Simulation summary

formula; space group; method; remark; net moment [μB/formula unit]
orthorhombic Be2Cu2MnZr; Cmmm, #65; r²SCAN; -; 0.00
TiTaCo3Ir; R3m; DFT-LDA; -; 0.00
orthorhombic Ni4Dy2H; Imm2, #44; r²SCAN; 4f moments left out; 0.00
CsNa2NiF5; P4/mbm; PBE+U; another spin order may be lower; 2.00